DFT results

rhombohedral La4MgZn2Ga (space group R-3m, No. 166); DFT-r2SCAN; shear modulus G 21.5 GPa; elastic modulus 55.5 GPa; ν 0.29; ρ 5.84 g cm⁻³; inverse volume compressibility 44.8 GPa; Ranganathan–Ostoja-Starzewski anisotropy index 0.73
rhombohedral BaNb(BO3)2 (space group R-3, No. 148); DFT-r2SCAN; shear modulus G 37.8 GPa; elastic modulus 101 GPa; ν 0.33; ρ 4.52 g cm⁻³; inverse volume compressibility 81.6 GPa; Ranganathan–Ostoja-Starzewski anisotropy index 4.3
cubic CoZr6Cl15 (space group Im-3m, No. 229); r2SCAN+rVV10; shear modulus G 24 GPa; elastic modulus 59 GPa
tetragonal Sc2NiPdC (space group P4/mmm, No. 123); DFT-r2SCAN; shear modulus G 67.2 GPa; elastic modulus 174 GPa; ν 0.29; ρ 5.93 g cm⁻³; inverse volume compressibility 138 GPa; Ranganathan–Ostoja-Starzewski anisotropy index 0.77
LiPtGa (space group P-3m1); DFT-PBEsol; shear modulus G 43 GPa; elastic modulus 115 GPa
MgHg2Te3 (space group Cc); DFT-r2SCAN; shear modulus G 14 GPa; elastic modulus 37 GPa
rhombohedral InAsO3 (space group R3m, No. 160); DFT-r2SCAN; shear modulus G 25.1 GPa; elastic modulus 68.9 GPa; ν 0.37; ρ 5.07 g cm⁻³; inverse volume compressibility 81.3 GPa; Ranganathan–Ostoja-Starzewski anisotropy index 0.96
tetragonal ZrRu5Al4 (space group P4/mmm, No. 123); DFT-r2SCAN; shear modulus G 97.8 GPa; elastic modulus 254 GPa; ν 0.30; ρ 8.29 g cm⁻³; inverse volume compressibility 210 GPa; Ranganathan–Ostoja-Starzewski anisotropy index 0.03
tetragonal Pd4PtInGe (space group P4/mmm, No. 123); DFT-r2SCAN; shear modulus G 57.8 GPa; elastic modulus 156 GPa; ν 0.35; ρ 11.9 g cm⁻³; inverse volume compressibility 170 GPa; Ranganathan–Ostoja-Starzewski anisotropy index 0.34
tetragonal BaCuS2 (space group P4/nmm, No. 129); DFT-r2SCAN; shear modulus G 23.2 GPa; elastic modulus 61.6 GPa; ν 0.33; ρ 4.85 g cm⁻³; inverse volume compressibility 58.9 GPa; Ranganathan–Ostoja-Starzewski anisotropy index 1.5
rhombohedral LaY2Cu2Al7 (space group R-3m, No. 166); DFT-r2SCAN; shear modulus G 68.6 GPa; elastic modulus 165 GPa; ν 0.20; ρ 4.64 g cm⁻³; inverse volume compressibility 91.6 GPa; Ranganathan–Ostoja-Starzewski anisotropy index 0.09
orthorhombic Sr4Pt3Au (space group Pmm2, No. 25); DFT-r2SCAN; shear modulus G 24.7 GPa; elastic modulus 64.4 GPa; ν 0.30; ρ 8.70 g cm⁻³; inverse volume compressibility 53.3 GPa; Ranganathan–Ostoja-Starzewski anisotropy index 0.29
orthorhombic Ag2MgGeS4 (space group Pmn21, No. 31); DFT-r2SCAN; shear modulus G 16.5 GPa; elastic modulus 45.1 GPa; ν 0.37; ρ 4.09 g cm⁻³; inverse volume compressibility 57.7 GPa; Ranganathan–Ostoja-Starzewski anisotropy index 0.33
Sc8As3Te4S (space group R-3m); DFT-r2SCAN; shear modulus G 52.1 GPa; elastic modulus 128 GPa; ν 0.23; ρ 5.19 g cm⁻³; inverse volume compressibility 79.0 GPa; Ranganathan–Ostoja-Starzewski anisotropy index 0.47
cubic Ba2TaMoO6 (space group Fm-3m, No. 225); r2SCAN+U; shear modulus G 99.1 GPa; elastic modulus 249 GPa; ν 0.26; ρ 7.71 g cm⁻³; inverse volume compressibility 169 GPa; Ranganathan–Ostoja-Starzewski anisotropy index 0.19
tetragonal PaSb2 (space group P4/nmm, No. 129); r2SCAN+rVV10; shear modulus G 46.1 GPa; elastic modulus 117 GPa; ν 0.27; ρ 9.72 g cm⁻³; inverse volume compressibility 83.1 GPa; Ranganathan–Ostoja-Starzewski anisotropy index 0.49
orthorhombic Y2AuS (space group Cmcm, No. 63); DFT-r2SCAN; shear modulus G 39.1 GPa; elastic modulus 103 GPa; ν 0.32; ρ 7.41 g cm⁻³; inverse volume compressibility 92.8 GPa; Ranganathan–Ostoja-Starzewski anisotropy index 1.3
rhombohedral Ba6SnNb4O18 (space group R-3m, No. 166); DFT-r2SCAN; shear modulus G 66.3 GPa; elastic modulus 169 GPa; ν 0.28; ρ 6.39 g cm⁻³; inverse volume compressibility 126 GPa; Ranganathan–Ostoja-Starzewski anisotropy index 0.47
Rb4As3 (space group Cmcm); r2SCAN+rVV10; shear modulus G 10 GPa; elastic modulus 25 GPa
NaSrLaZn3O6 (space group Pna21); DFT-r2SCAN; shear modulus G 47 GPa; elastic modulus 122 GPa
cubic GeSe (space group P213, No. 198); r2SCAN+rVV10; shear modulus G 21 GPa; elastic modulus 45 GPa
cubic Ca19In8N7 (space group Fm-3m, No. 225); DFT-r2SCAN; shear modulus G 36.6 GPa; elastic modulus 88.7 GPa; ν 0.21; ρ 3.74 g cm⁻³; inverse volume compressibility 51.3 GPa; Ranganathan–Ostoja-Starzewski anisotropy index 0.02
orthorhombic BaTeS2 (space group Imm2, No. 44); r2SCAN+rVV10; shear modulus G 11.7 GPa; elastic modulus 30.7 GPa; ν 0.31; ρ 4.49 g cm⁻³; inverse volume compressibility 24.8 GPa; Ranganathan–Ostoja-Starzewski anisotropy index 3.6
monoclinic KTcCl3 (space group C2/c, No. 15); r2SCAN+rVV10; shear modulus G 11.5 GPa; elastic modulus 29.4 GPa; ν 0.28; ρ 3.29 g cm⁻³; inverse volume compressibility 20.6 GPa; Ranganathan–Ostoja-Starzewski anisotropy index 2.3